Simulation summary

[r2SCAN meta-GGA] orthorhombic LaPtO₃ (Pbcm, orthorhombic): shear modulus G = 46.6 GPa, E = 123 GPa, Poisson's ratio (μ) = 0.32, mass per unit volume = 8.47 g/cm^3, bulk modulus −V(∂P/∂V) = 111 GPa, Ranganathan–Ostoja-Starzewski anisotropy index = 0.46
[r²SCAN+rVV10] rhombohedral InSb₂Te₄ (R3̄m, rhombohedral): shear modulus G = 14.2 GPa, E = 37.6 GPa, Poisson's ratio (μ) = 0.32, mass per unit volume = 6.49 g/cm^3, bulk modulus −V(∂P/∂V) = 33.0 GPa, Ranganathan–Ostoja-Starzewski anisotropy index = 2.4
[r2SCAN meta-GGA] Rh4Zn3Ga (P4/mmm): shear modulus G = 91.7 GPa, E = 239 GPa, Poisson's ratio (μ) = 0.30, mass per unit volume = 10.6 g/cm^3, bulk modulus −V(∂P/∂V) = 202 GPa, Ranganathan–Ostoja-Starzewski anisotropy index = 0.33
[r2SCAN meta-GGA] hexagonal Laves phase FeBe₂: shear modulus G = 157 GPa, E = 351 GPa, Poisson's ratio (μ) = 0.12, mass per unit volume = 4.74 g/cm^3, bulk modulus −V(∂P/∂V) = 154 GPa, Ranganathan–Ostoja-Starzewski anisotropy index = 0.01 [lab value: density = 4.632 g/cm³ (X-ray density)]